* Hf7Ca2O16 (space group R-3), Sm_Ca, growth conditions most conducive to defect formation: r2SCAN with HSE06 band edges formation energy at the VBM for charge state +1 -4.45 eV
* GaZnAgS3 (space group Cm), Sr_Ag, growth conditions most conducive to defect formation: r2SCAN with HSE06 band edges formation energy at the VBM for charge state +1 0.76 eV, formation energy at the VBM for charge state 0 2.66 eV, formation energy at the VBM for charge state -1 5.13 eV
* MgCuAs (space group P4/nmm), Mg vacancy, in the growth that favours it most: r2SCAN with HSE06 band edges formation energy at the VBM for charge state 0 0.04 eV, formation energy at the VBM for charge state -1 0.05 eV, formation energy at the VBM for charge state -2 0.07 eV
* Ca3AsCl3 (space group Pm-3m), La_Ca, growth conditions most conducive to defect formation: r2SCAN+rVV10 with HSE06 band edges (remark: further charges may be stable) formation energy at the VBM for charge state +1 -1.05 eV, formation energy at the VBM for charge state -1 3.71 eV, formation energy at the VBM for charge state -2 7.08 eV